r2SCAN, harmonic predicts that Nb3B2 (P4/mbm) has a lowest zone-centre optical mode frequency calculated with r2SCAN (negative if imaginary) of 193 cm^-1, a highest q = 0 phonon frequency from the analytic part of the r2SCAN dynamical matrix of 648 cm^-1, a lowest cell-doubling phonon frequency (r2SCAN, negative if imaginary) of 115 cm^-1, a most negative vibrational frequency with the r2SCAN meta-GGA (0 if all frequencies are real) of 0 cm^-1, a phonon cutoff frequency from r2SCAN of 648 cm^-1 and a mean vibrational frequency from the r²SCAN functional of 345 cm^-1.

r2SCAN, harmonic predicts that Cu₁₂As₄S₁₃ (I-43m, #217) has a lowest zone-centre optical mode frequency calculated with r2SCAN (negative if imaginary) of 7 cm^-1, a highest q = 0 phonon frequency from the analytic part of the r2SCAN dynamical matrix of 381 cm^-1, a lowest cell-doubling phonon frequency (r2SCAN, negative if imaginary) of -20 cm^-1 and a phonon cutoff frequency from r2SCAN of 388 cm^-1.